DFT results

DFT-r2SCAN predicts that K2Cu(CO3)2 in Fdd2, no. 43 has a calculated band-gap energy of 1.6 eV.